Simulation summary

Hf4ZnC2N (R-3m, rhombohedral) by the Boltzmann equation for a metal (on r²SCAN's electron-phonon coupling, with PBEsol's spin-orbit correction) → mean free path of electrons at 300 K in r2SCAN, with any correction for spin-orbit coupling 9.2 nm, phonon-limited resistivity at 300 K 30.99 μΩ cm, resistivity at 300 K of a square wire 8 nm wide in r2SCAN, with any correction for spin-orbit coupling 54.1 μΩ cm, Drude lifetime of the electrons at 300 K in r2SCAN, with any correction for spin-orbit coupling 16.7 fs, ratio of the highest to the lowest resistivity by direction in r2SCAN, with any correction for spin-orbit coupling 1.62, phonon-limited resistivity at 300 K along the best direction in r2SCAN, with any correction for spin-orbit coupling 27.06 μΩ cm
Y3Bi2Te (Immm) by the Boltzmann equation for a metal (on r²SCAN's electron-phonon coupling, with PBEsol's spin-orbit correction) → mean free path of electrons at 300 K in r2SCAN, with any correction for spin-orbit coupling 10.0 nm, phonon-limited resistivity at 300 K 25.74 μΩ cm, resistivity at 300 K of a square wire 8 nm wide in r2SCAN, with any correction for spin-orbit coupling 40.5 μΩ cm, Drude lifetime of the electrons at 300 K in r2SCAN, with any correction for spin-orbit coupling 14.0 fs, ratio of the highest to the lowest resistivity by direction in r2SCAN, with any correction for spin-orbit coupling 1.12, phonon-limited resistivity at 300 K along the best direction in r2SCAN, with any correction for spin-orbit coupling 24.61 μΩ cm
CsCl-type LiHg by the Boltzmann equation for a metal (on r²SCAN's electron-phonon coupling, with PBEsol's spin-orbit correction) → mean free path of electrons at 300 K in r2SCAN, with any correction for spin-orbit coupling 7.7 nm, phonon-limited resistivity at 300 K 12.55 μΩ cm, resistivity at 300 K of a square wire 8 nm wide in r2SCAN, with any correction for spin-orbit coupling 19.8 μΩ cm, Drude lifetime of the electrons at 300 K in r2SCAN, with any correction for spin-orbit coupling 5.9 fs, ratio of the highest to the lowest resistivity by direction in r2SCAN, with any correction for spin-orbit coupling 1.00, phonon-limited resistivity at 300 K along the best direction in r2SCAN, with any correction for spin-orbit coupling 12.55 μΩ cm
Ni2N (P4/mmm) by phonons alone in r²SCAN, at 300 K → mean free path of electrons at 300 K in r2SCAN, with any correction for spin-orbit coupling 2.6 nm, phonon-limited resistivity at 300 K in r2SCAN, with any correction for spin-orbit coupling 33.89 μΩ cm